DFT results

DFT-r2SCAN predicts that cubic Cu3As has a free-carrier plasma energy without interband screening of 2.19 eV, a lowest plasmon energy ħω_pl of 17.38 eV, a −ε′/ε″ (633 nm) of 0.12, a solar energy absorption of an opaque layer of 43 %, a daylight transmittance of a 10 nm film of 26 % and an average imaginary part of the interband relative permittivity (800–2500 nm) of 42. DFT-r2SCAN predicts that Ca4Ge5Si2 (P2/m) has a free-carrier plasma energy without interband screening of 3.48 eV, an unscreened plasma energy (minimum over polarisation directions) of 3.12 eV, a lowest plasmon energy ħω_pl of 13.91 eV, a solar energy absorption of an opaque layer of 47 %, a daylight transmittance of a 10 nm film of 26 % and a spectral width of the hyperbolic regime of 0.00 eV. DFT-r2SCAN gives Pt2Sn (Pnma) a free-carrier plasma energy without interband screening of 4.73 eV, an unscreened plasma energy (minimum over polarisation directions) of 4.32 eV, a −ε′/ε″ (633 nm) of 0.10, a solar energy absorption of an opaque layer of 41 %, a daylight transmittance of a 10 nm film of 25 % and a spectral width of the hyperbolic regime of 0.00 eV. DFT-r2SCAN gives PdPtAgB (R3m) a free-carrier plasma energy without interband screening of 5.13 eV, an unscreened plasma energy (minimum over polarisation directions) of 4.65 eV, a lowest plasmon energy ħω_pl of 21.41 eV, a −ε′/ε″ (633 nm) of 0.39, a solar energy absorption of an opaque layer of 41 % and a daylight transmittance of a 10 nm film of 32 %. DFT-r2SCAN predicts that ordered Mg0.5Zn0.5RhGa (P-3m1) has a free-carrier plasma energy without interband screening of 6.27 eV, an unscreened plasma energy (minimum over polarisation directions) of 5.65 eV, a lowest plasmon energy ħω_pl of 17.43 eV, a −ε′/ε″ (633 nm) of 0.13, a solar energy absorption of an opaque layer of 38 % and a daylight transmittance of a 10 nm film of 35 %. DFT-r2SCAN predicts that Ca2IrGe3 (Fmmm) has a free-carrier plasma energy without interband screening of 3.24 eV, an unscreened plasma energy (minimum over polarisation directions) of 2.00 eV, a lowest plasmon energy ħω_pl of 14.72 eV, a −ε′/ε″ (633 nm) of 0.15, a solar energy absorption of an opaque layer of 52 % and a daylight transmittance of a 10 nm film of 41 %. DFT-r2SCAN gives Ti2RhPd (P4/mmm) a free-carrier plasma energy without interband screening of 4.11 eV, an unscreened plasma energy (minimum over polarisation directions) of 3.05 eV, a lowest plasmon energy ħω_pl of 11.03 eV, a −ε′/ε″ (633 nm) of 0.25, a solar energy absorption of an opaque layer of 39 % and a daylight transmittance of a 10 nm film of 27 %. DFT-r2SCAN predicts that Mg3Rh2PdIn3 (P-62m) has a free-carrier plasma energy without interband screening of 4.84 eV, an unscreened plasma energy (minimum over polarisation directions) of 4.00 eV, a lowest plasmon energy ħω_pl of 12.34 eV, a −ε′/ε″ (633 nm) of 0.20, a solar energy absorption of an opaque layer of 38 % and a daylight transmittance of a 10 nm film of 35 %. DFT-r2SCAN predicts that Ca3NiGa3 (C2/m) has a free-carrier plasma energy without interband screening of 3.45 eV, an unscreened plasma energy (minimum over polarisation directions) of 1.89 eV, a lowest plasmon energy ħω_pl of 12.52 eV, a −ε′/ε″ (633 nm) of 0.46, a solar energy absorption of an opaque layer of 38 % and a daylight transmittance of a 10 nm film of 33 %. DFT-r2SCAN gives Sr3ZnRhO6 (R-3c) a free-carrier plasma energy without interband screening of 1.01 eV, an unscreened plasma energy (minimum over polarisation directions) of 0.52 eV, a lowest plasmon energy ħω_pl of 0.94 eV, a width Δ(ħω) of the transparency band above the plasmon of 0.34 eV, a solar energy absorption of an opaque layer of 84 % and a daylight transmittance of a 10 nm film of 89 %. DFT-r2SCAN predicts that Rh6IrPt5 (Immm) has a free-carrier plasma energy without interband screening of 6.58 eV, an unscreened plasma energy (minimum over polarisation directions) of 6.44 eV, a −ε′/ε″ (633 nm) of 1.1, a solar energy absorption of an opaque layer of 17 %, a daylight transmittance of a 10 nm film of 12 % and a spectral width of the hyperbolic regime of 0.00 eV. DFT-r2SCAN predicts that Mg2Au4GaSn (R-3m) has a free-carrier plasma energy without interband screening of 6.24 eV, an unscreened plasma energy (minimum over polarisation directions) of 6.18 eV, a lowest plasmon energy ħω_pl of 11.84 eV, a −ε′/ε″ (633 nm) of 0.96, a solar energy absorption of an opaque layer of 21 % and a daylight transmittance of a 10 nm film of 14 %.